Computed values

## Ba2ZnIn3 [Cm, monoclinic]
r²SCAN results
root mean square Fermi speed: 0.49 ×10⁶ m/s
coupling weighted logarithmic mean phonon energy: 8.9 meV
coupling weighted root mean square phonon energy: 10 meV
lambda times mean square phonon energy: 45 meV²
phonon energy below which half of lambda lies: 9.1 meV
highest phonon energy: 18 meV